- CoMn2Si (I4/mmm): GGA-PBEsol (remark: doubtful) bulk elastic modulus 229 GPa
- Cr3InMn2Se8 (R-3m): r2SCAN meta-GGA bulk elastic modulus 70 GPa
- Ti3Te2 (I4/mmm): r2SCAN+rVV10 bulk elastic modulus 50 GPa
- MgO6PdSr3 (R-3c): r2SCAN meta-GGA bulk elastic modulus 118 GPa
- Ba2SrMoO6 (C2/m): r2SCAN meta-GGA bulk elastic modulus 112 GPa
- Co2Hf3Zn3 (P-62m): r2SCAN meta-GGA bulk elastic modulus 127 GPa
- BaPb5HfO8 (Immm): SevenNet-0 (machine-learned potential) bulk elastic modulus 81 GPa
- B2NP (Pmc21): GAM bulk elastic modulus 219 GPa
- I3La3Pb (I4132): r2SCAN+rVV10 bulk elastic modulus 31 GPa
- Al6CoGe2 (P-62m): r2SCAN meta-GGA bulk elastic modulus 95 GPa
- Ge2IrNi (P21/m): PET-OMat-S (machine-learned potential) bulk elastic modulus 151 GPa
- CMgZr2 (R3m): MACE-MPA-0 (machine-learned potential) bulk elastic modulus 72 GPa